At the DFT (r2SCAN) level, a neutral vacant Gd site (VGd) in monoclinic GdTaO4 [P2/c, #13] (gadolinium-rich environment) shows a defect formation enthalpy ΔH_f of 14.7 eV.
According to DFT (PBEsol), a neutral H interstitial in BaOsCoO6 [P312] (27-atom cell, from the pure elements) has a defect formation enthalpy ΔH_f of -0.3 eV.
At the r2SCAN+rVV10 level, a neutral N-on-P antisite in V4CP2N [P-3m1] (32-atom cell, from the pure elements) shows a defect formation enthalpy ΔH_f of 0.7 eV.
At the DFT (r2SCAN) level, a neutral Te vacancy in TeO3 [R-3c] (Te-rich) shows a defect formation enthalpy ΔH_f of 10.5 eV.
According to DFT (r2SCAN), a neutral Tm vacancy in Tm2Pt [Pnma] (site 4c at 0.01 0.25 0.17, Tm-rich) has a defect formation enthalpy ΔH_f of 2.0 eV.
According to hybrid DFT (HSE06), a neutral vacant Y site (VY) in tetragonal Y2IrGa [P4/mmm, #123] (32-atom cell, μ_i = μ_i(pure element)) (remark: doubtful: it includes the strain energy of another functional's geometry) has a defect formation enthalpy ΔH_f of 2.5 eV.
According to DFT (r2SCAN), a neutral vacant Ca site (VCa) in orthorhombic Ca2Cu9Zn3 [C222, #21] (calcium-rich environment) has a defect formation enthalpy ΔH_f of 2.2 eV.
At the DFT (LDA) level, a neutral vacant P site (VP) (site 1 of 6) in orthorhombic InGa4AlP6 [Pmm2, #25] (24-atom cell, μ_i = μ_i(pure element)) (remark: doubtful: it includes the strain energy of another functional's geometry) shows a defect formation enthalpy ΔH_f of 3.3 eV.
At the DFT (r2SCAN) level, a neutral vacant Mg site (VMg) in trigonal MgBe2N2 [P-3m1, #164] (magnesium-rich environment) shows a defect formation enthalpy ΔH_f of 5.0 eV.
According to DFT (r2SCAN), a neutral vacant In site (VIn) (site 3 of 3) in monoclinic In3Al5N8 [Cm, #8] (48-atom cell, μ_i = μ_i(pure element)) has a defect formation enthalpy ΔH_f of 6.0 eV.
At the DFT (PBEsol) level, a neutral vacant As site (VAs) (site 3 of 4) in monoclinic Ga3PAs2 [Pm, #6] (24-atom cell, μ_i = μ_i(pure element)) shows a defect formation enthalpy ΔH_f of 2.9 eV.
At the DFT (PBEsol) level, a neutral vacant Pt site (VPt) in orthorhombic CaCuPtO4 [Imma, #74] (28-atom cell, μ_i = μ_i(pure element)) shows a defect formation enthalpy ΔH_f of 3.1 eV.